DFT results

When C4H14F6N8S2Si [No. 2] is calculated with r2SCAN+rVV10, the electrons per atom (filled shells, Si 3p) is 0.6, the band centre from the valence band top (filled shells, Si 3p) is -6.54 eV, the electrons per atom (filled shells, C 2p) is 1.8, the band centre from the valence band top (filled shells, C 2p) is -6.46 eV, the electrons per atom (filled shells, N 2p) is 3.8 and the band centre from the valence band top (filled shells, N 2p) is -5.81 eV. We ran r2SCAN on Ta2FeB2 [No. 71] and found that its electrons per atom (filled shells, Ta 5d) is 4.0, its band centre from the Fermi level (filled shells, Ta 5d) is -3.08 eV, its electrons per atom (filled shells, Fe 3d) is 6.7, its band centre from the Fermi level (filled shells, Fe 3d) is -2.78 eV, its electrons per atom (filled shells, B 2p) is 2.7 and its band centre from the Fermi level (filled shells, B 2p) is -4.21 eV. We ran r2SCAN+U on NaTlPuCl6 [No. 163] and found that its electrons per atom (filled shells, Tl 6s) is 2.0, its band centre from the valence band top (filled shells, Tl 6s) is -2.69 eV, its electrons per atom (filled shells, Tl 6p) is 0.6, its electrons per atom (filled shells, Pu 6d) is 2.2, its electrons per atom (filled shells, Pu 5f) is 4.8 and its band centre from the valence band top (filled shells, Pu 5f) is -1.82 eV. We ran r2SCAN on HfSnO4 [No. 109] and found that its electrons per atom (filled shells, Hf 5d) is 1.6, its band centre from the valence band top (filled shells, Hf 5d) is -3.34 eV, its electrons per atom (filled shells, Sn 5s) is 0.6, its band centre from the valence band top (filled shells, Sn 5s) is -6.53 eV, its electrons per atom (filled shells, Sn 5p) is 0.9 and its band centre from the valence band top (filled shells, Sn 5p) is -4.02 eV.